Calculated properties

With r2SCAN, we obtain for Co2O3 (space group Pbcn) a cell volume V (Z = 4) of 163.0 Å³ and a volume per atom of 8.150 Å³.
With r2SCAN, we obtain for Ba4Pb2Ti4SnNb4O24 (space group P-42m) a cell volume V (39 atoms) of 512.9 Å³.
Calculations on AlH3 (space group R-3c) with PET-MAD-S 1.6+D3(BJ) (machine-learned potential) yield a cell volume V (hexagonal axes) of 197.0 Å³ and a number of atoms in the cell of 24.
With r2SCAN, we obtain for V6CoGa (space group Pm-3) a cell volume V of 102.6 Å³ and a number of atoms in the cell of 8.
Calculations on BaMgSeSO8 (space group R3) with r2SCAN yield a cell volume V (hexagonal axes) of 475.1 Å³, a number of atoms in the cell of 36 and a volume per atom of 13.20 Å³.
Calculations on Au6InSn (space group Pmmm) with PET-MAD-S 1.6 (machine-learned potential) yield a cell volume V (Z = 1) of 154.4 Å³ and a volume per atom of 19.29 Å³.
Calculations on SnSe2 (space group R-3m) with r²SCAN+D3(BJ) yield a cell volume V (hexagonal axes) of 240.6 Å³ and a number of atoms in the cell of 9.
With HSE06, we obtain for SrNb2O6 (space group P-31m) a cell volume V of 129.4 Å³ and a number of formula units Z of 1.
With PBEsol, we obtain for Ti2Ni2InBi (space group I-42d) a cell volume V (24 atoms) of 418.9 Å³.
With r2SCAN, we obtain for CoCu3In4 (space group P4/mmm) a cell volume V of 131.2 Å³, a number of atoms in the cell of 8 and a volume per atom of 16.41 Å³.
With r2SCAN, we obtain for Pd3CuIn4 (space group Im-3m) a cell volume V (Z = 2) of 276.0 Å³ and a volume per atom of 17.25 Å³.
With r2SCAN, we obtain for Cu4S3 (space group P-3m1) a cell volume V of 113.3 Å³ and a number of atoms in the cell of 7.
With r²SCAN+rVV10, we obtain for Sr3Ga2 (space group C2/c) a cell volume V of 639.8 Å³ and a number of atoms in the cell of 20.
With MACE-MPA-0 (machine-learned potential), we obtain for 4H-Ag a cell volume V of 72.10 Å³ and a number of atoms in the cell of 4.
With PBE, we obtain for HfMoO5 (space group Pm) a cell volume V (Z = 1) of 97.48 Å³.
With r2SCAN, we obtain for CaMn2Ga2 (space group Immm) a cell volume V of 191.9 Å³, a number of formula units Z of 2 and a volume per atom of 19.19 Å³.